Calculations on Sc6Rh2O (P21/c) with r2SCAN yield a plasma frequency ωp of 1.64 eV, an RMS Fermi velocity of 1.63 ×10⁵ m/s, a resistivity–mean free path product (ρλ) of 33.1 ×10⁻¹⁶ Ω m², a lowest plasma frequency ωp of 1.29 eV, a maximum plasma frequency of 1.81 eV and a product of bulk resistivity and mean free path (ρ0λ) along the optimal axis of 27.8 ×10⁻¹⁶ Ω m².
Calculations on tetragonal La2Pt4InSi3 (No. 115) with r2SCAN yield a plasma frequency ωp of 4.28 eV, an RMS Fermi velocity of 5.21 ×10⁵ m/s, a resistivity–mean free path product (ρλ) of 14.8 ×10⁻¹⁶ Ω m², a lowest plasma frequency ωp of 2.19 eV, a maximum plasma frequency of 5.01 eV and a product of bulk resistivity and mean free path (ρ0λ) along the optimal axis of 10.8 ×10⁻¹⁶ Ω m².
With r2SCAN, we obtain for monoclinic Sr4Ni3C5 (No. 12) a plasma frequency ωp of 1.34 eV, an RMS Fermi velocity of 2.29 ×10⁵ m/s, a resistivity–mean free path product (ρλ) of 70.5 ×10⁻¹⁶ Ω m², a lowest plasma frequency ωp of 0.74 eV, a maximum plasma frequency of 1.64 eV and a product of bulk resistivity and mean free path (ρ0λ) along the optimal axis of 46.3 ×10⁻¹⁶ Ω m².
Calculations on trigonal Ba2RhBi6 (No. 164) with r2SCAN+rVV10 yield a plasma frequency ωp of 3.50 eV, an RMS Fermi velocity of 5.76 ×10⁵ m/s, a resistivity–mean free path product (ρλ) of 24.7 ×10⁻¹⁶ Ω m², a lowest plasma frequency ωp of 2.67 eV, a maximum plasma frequency of 3.85 eV and a product of bulk resistivity and mean free path (ρ0λ) along the optimal axis of 21.0 ×10⁻¹⁶ Ω m².
With r2SCAN, we obtain for orthorhombic Ti3CSe (No. 63) a plasma frequency ωp of 2.47 eV, an RMS Fermi velocity of 2.80 ×10⁵ m/s, a resistivity–mean free path product (ρλ) of 24.7 ×10⁻¹⁶ Ω m², a lowest plasma frequency ωp of 2.01 eV, a maximum plasma frequency of 2.72 eV and a product of bulk resistivity and mean free path (ρ0λ) along the optimal axis of 20.4 ×10⁻¹⁶ Ω m².
Calculations on orthorhombic NiZn5 (No. 38) with r2SCAN yield a plasma frequency ωp of 7.16 eV, an RMS Fermi velocity of 9.11 ×10⁵ m/s, a resistivity–mean free path product (ρλ) of 9.37 ×10⁻¹⁶ Ω m², a lowest plasma frequency ωp of 6.47 eV, a maximum plasma frequency of 7.67 eV and a product of bulk resistivity and mean free path (ρ0λ) along the optimal axis of 8.51 ×10⁻¹⁶ Ω m².